crystal; symmetry; system; theory; remark; result; measured
CN; Pnnm; arsenic on the carbon site, 1-in-16 replacement; HSE06 hybrid DFT; -; "calculated energy gap between occupied and unoccupied states 1.698 eV; cell spin magnetic moment 1 μB; max. atomic spin moment ms 0.172 μB"; -
3R-LiTiS2; R-3m; -; r2SCAN+rVV10; -; enthalpy of formation -1.64 eV per atom; -
AsPb2Pd3; Cmc2_1; -; r2SCAN meta-GGA; -; "imaginary dielectric function ε2 (interband only) at 0.5 eV 77; imaginary dielectric function ε2 (interband only) at 0.75 eV 74; imaginary dielectric function ε2 (interband only) at 1 eV 58; imaginary dielectric function ε2 (interband only) at 1.25 eV 41; imaginary dielectric function ε2 (interband only) at 1.5 eV 31; imaginary dielectric function ε2 (interband only) at 2 eV 20"; -
FeAuBr3Cl; P1; -; r2SCAN+U+rVV10; -; "energy above the ground-state hull 113 meV/atom; theoretical density 4.92 g/cm3; formation energy E_f calculated with spin–orbit coupling (SOC) -0.462 eV per atom"; -
K3Np2RbTe6; C2/m; -; r2SCAN+rVV10; -; "m*h,b 0.51 m0; c-axis hole mass mh,c 3.1 m0"; -
BiHf2Ir2Sb; P-4m2; -; PET-OMAD-S (machine-learned potential); -; lowest Γ-point phonon frequency excluding acoustic modes (imaginary reported as negative) 87.59 cm^-1; -
Rb2NaLiO2; Ibam; -; r2SCAN with spin–orbit coupling; -; band gap Eg including spin-orbit coupling (r2SCAN) 3.28 eV; -
Fe4Pt5 (110); I4/mmm; 11.4 Å thick; DFT (PBEsol); -; net magnetization 1.49 μB/atom; -
zirconium nitride chloride; R-3m; -; HSE06 hybrid DFT; -; calculated monolayer band gap 2.88 eV; -
K2MgO4Sn; I-4; -; r2SCAN meta-GGA; -; "shear modulus of elasticity 21 GPa; Young modulus 55 GPa"; -
BiO3Sr; R3; -; r2SCAN meta-GGA; -; "mean Sr on-site force constant 120 N/m; mean Bi on-site force constant 303 N/m; mean O on-site force constant 131 N/m"; -
Be3(AsO4)2·2H2O; C2/c; -; r2SCAN shifted to the HSE06 gap; -; "energy at which direct absorption first reaches 1 per micrometre 6.94 eV; calculated offset of the absorption onset above the band gap 0.49 eV; energy at which direct absorption first reaches 10 per micrometre 7.45 eV; coefficient of direct absorption for 589 nm light 0.00 per μm; ideal solar cell efficiency η (thickness L = 0.5 μm, direct absorption) 0.0 %"; -
F6PuRb3; P2_1/c; -; r2SCAN+U; -; "mean Bader atomic volume of rubidium 27.1 Å^3; mean Bader atomic volume of plutonium 19.3 Å^3; mean Bader atomic volume of fluorine 19.0 Å^3"; -
Ca3InZn; Cmcm; -; r2SCAN meta-GGA; -; "unscreened intraband plasma energy 3.65 eV; lowest plasmon frequency 10.56 eV; plasmonic quality factor −ε1/ε2 at 633 nm 1.3; percentage of solar radiation absorbed by an opaque slab 33 %; luminous transmittance of a 10 nm thick film 49 %; spectral width of the hyperbolic regime 0.00 eV"; -
beta′-molybdenum trioxide; -; -; r2SCAN+U; -; "theoretical density 4.47 g/cm3; decomposition energy (negative if stable) -37 meV/atom"; MoO3 (Pnma): density = 4.696 g/cm³ (299 K)
half-Heusler NiSbY; -; -; HSE06 hybrid DFT; -; calculated band-gap energy 0.45 eV; -
cesium hypophosphite; Pnma; -; r2SCAN meta-GGA; -; calculated band-gap energy 5.78 eV; -
NTh2; R-3m; -; DFT (PBEsol); -; net magnetization 0.00 μB/atom; -
Ca3GeO5; P-43m; -1.5% biaxial strain parallel to (001), zero out-of-plane strain; HSEsol; -; calculated band-gap energy 4.02 eV; -
tungsten trioxide; P-42_1m; -; r2SCAN meta-GGA; -; "11 component of the elastic stiffness tensor in Voigt notation 272 GPa; 12 component of the elastic stiffness tensor in Voigt notation 139 GPa; 13 component of the elastic stiffness tensor in Voigt notation 79.5 GPa; 33 component of the elastic stiffness tensor in Voigt notation 167 GPa; 44 component of the elastic stiffness tensor in Voigt notation 54.6 GPa; 66 component of the elastic stiffness tensor in Voigt notation 142 GPa"; -
MnO4Pd; C2/m; temp. 300 K; r2SCAN+U+rVV10; -; "κph ∥ a 44 W/m-K; κL along b 200 W/m-K; LTC along the c-axis 150 W/m-K"; -
In0.5Ga0.5P/In0.1875Ga0.8125As interface, (110) orientation, at the in-plane lattice constant of AlAs; -; -; HSE06 with spin–orbit coupling; -; "CBO (In0.1875Ga0.8125As − In0.5Ga0.5P) -0.315 eV; VBO (In0.5Ga0.5P − In0.1875Ga0.8125As) -0.560 eV; calculated band gap of In0.5Ga0.5P 1.923 eV; calculated band gap of In0.1875Ga0.8125As 1.048 eV"; -
CInNiRh2; P4/mmm; -; r2SCAN meta-GGA; -; "principal EFG component Vzz at the Ni site 2.97 ×10²¹ V/m²; asymmetry parameter of the electric field gradient at Ni 0.00; magnitude of CQ(Ni) 11.6 MHz; frequency of the uppermost Ni NQR line 5.82 MHz; principal EFG component Vzz at the Rh site 1.59 ×10²¹ V/m²; asymmetry parameter of the electric field gradient at Rh 0.18"; -
RhIrCuSn; F-43m; -; r2SCAN meta-GGA; -; "absorption cross section per unit volume of a small sphere in water from 400 to 700 nm 18 μm²/μm³; absorption cross section per unit volume of a small sphere in water from 700 to 1350 nm 5.8 μm²/μm³"; -
half-Heusler AuScSn; F-43m; -; r2SCAN meta-GGA; -; "centroid of the phonon DOS 146 cm^-1; Debye temperature from the mean lattice vibrational frequency 281 K; maximum phonon gap 46 cm^-1; zero-point vibrational energy (ZPVE) 27.2 meV/atom; gravimetric heat capacity at constant volume (298 K) 0.198 J/g·K"; -
chalcopyrite CdSb2Si; -; -; r2SCAN meta-GGA; -; electron effective mass 0.04 m0; -
samarium borate; P-1; oxygen vacancy, lattice site 2i, frac. coords [0.03, 0.03, 0.77]; r2SCAN with HSE06 band edges; further charges may be stable; "E_ZPL (hole capture, initial charge 0) 3.57 eV; dFC (hole capture, initial charge state 0) 1.26 eV; mean phonon energy ħω for hole capture at q = 0 87 meV; lower-bound Huang-Rhys factor for capture of a hole by the defect with charge 0 14.5; classical barrier ΔEb for non-radiative hole capture in the 0 charge state 1.07 eV; peak photon energy emitted if hole capture by the 0 charge state is radiative 2.32 eV"; -
Ca6Co3O12Sc; C2; -; r2SCAN+U; -; "Pugh's ratio B/G 1.84; P-wave velocity VP 7.52 km/s; shear wave velocity 4.23 km/s; average elastic wave velocity vm 4.70 km/s; Debye temperature θD 623 K; lower limit of lattice thermal conductivity 1.8 W/m-K"; -
amorphous Si48La32Mg20 oxide; -; -; a learned potential; -; "mass per unit volume 4.000 g/cm3; number density of atoms 71.450 atoms/nm³; ⟨CN_cation⟩ 5.242"; -
takedaite (calcium orthoborate); -; (0001)-oriented surface, outermost layer BO3, subsurface 3 Ca; r2SCAN meta-GGA; -; specific surface energy 0.69 J/m²; -
BiCTi3; Pm-3m; -; r2SCAN meta-GGA; -; calculated band-gap energy 0.00 eV; -
Ca4Nb2O9; P21/c; electrons; r2SCAN with spin–orbit coupling; -; "maximum PF/τ at 300 K 11 ×10¹⁰ W/(m K² s); maximum PF/τ at 900 K 20 ×10¹⁰ W/(m K² s)"; -